Calculated properties

## Pt₂Li (Fd3̄m)
SCAN+rVV10 results
volume of the conventional unit cell (24 atoms): 382.4 Å³
volume per atom: 15.94 Å³

## Hf₂MnCdC (P4/mmm)
DFT-PBEsol results
volume of the conventional unit cell: 76.76 Å³
number of atoms in the cell: 5

## LaAl (Cmcm)
DFT (r2SCAN) results
unit cell volume (Z = 8): 424.3 Å³
volume per atom: 26.52 Å³

## ScO (P-6m2)
DFT (r2SCAN) results
conventional cell volume (2 atoms): 22.70 Å³

## GeSi₈ (P2₁)
r2SCAN+rVV10 results
cell volume: 738.7 Å³
number of atoms in the cell: 36

## NbTa₅C₆ (P3̄m1)
DFT (r2SCAN) results
unit cell volume (Z = 1): 133.6 Å³
volume per atom: 11.13 Å³

## Mg₂MnCrO₆ (R3)
r2SCAN+U results
conventional cell volume (hexagonal axes, Z = 3): 285.6 Å³

## Mg₂Pt₄Pd₂B (I4/mmm)
DFT (r2SCAN) results
cell volume (18 atoms): 263.1 Å³
volume per atom: 14.62 Å³

## C₆H₂₀CuNiO₁₆ (P1̄)
r2SCAN+U+rVV10 results
cell volume V (Z = 1): 358.6 Å³
volume per atom: 8.150 Å³

## Nb2MoPt (P4/mmm)
AM05 results
volume of the conventional unit cell: 65.58 Å³
number of formula units Z: 1
volume per atom: 16.39 Å³

## BeMg₃Te₄ (Cm)
DFT (r2SCAN) results
unit cell volume: 492.2 Å³
number of atoms in the cell: 16

## Na₂CaCeF₈ (I4̄m2)
DFT (r2SCAN) results
cell volume V: 321.6 Å³
number of atoms in the cell: 24

## Ru₂Ga₂Al (I4/mmm)
DFT (r2SCAN) results
unit cell volume: 136.9 Å³
number of formula units Z: 2

## ordered Cd₀.₅Zn₀.₅S₀.₅Se₀.₅ (Pmn2₁)
PET-OMat-S (machine-learned potential) results
volume of the conventional unit cell (8 atoms): 198.6 Å³
volume per atom: 24.82 Å³

## HgIn4Te3 (P2/c)
HSEsol results
unit-cell volume: 458.6 Å³
number of atoms in the cell: 16

## ZrHf3O8 (Cmmm)
DFT (r2SCAN) results
cell volume: 303.3 Å³
number of atoms in the cell: 24

## Rb2SCl4 (I4/mmm)
MACE-MPA-0+D3(BJ) (machine-learned potential) results
volume of the unit cell: 462.5 Å³
number of formula units Z: 2

## Sr3Po2Br2 (R-3m)
r2SCAN+rVV10 results
volume of the unit cell (hexagonal axes, 21 atoms): 803.0 Å³
volume per atom: 38.24 Å³

## MgYZn4 (Immm)
DFT-PBEsol results
unit-cell volume: 217.0 Å³
number of atoms in the cell: 12

## TaW₄Mo (Pm)
DFT-PBEsol results
remark: doubtful: it relaxed to a cell whose proportions differ from the given one's by over 8%
volume of the unit cell (6 atoms): 95.30 Å³

## ZrPtSi₂ (Pmc2₁)
DFT-PBEsol results
unit-cell volume: 129.2 Å³
number of formula units Z: 2

## lutetium nickel borocarbide (I4/mmm)
DFT-PBE results
unit-cell volume (12 atoms): 127.2 Å³

## gamma-InSe (R3m)
PET-OMAD-S+D3(BJ) (machine-learned potential) results
cell volume (hexagonal axes, 12 atoms): 327.7 Å³

## Mo₂AlC MAX phase
DFT (r2SCAN) results
unit cell volume: 105.7 Å³
number of formula units Z: 2
volume per atom: 13.21 Å³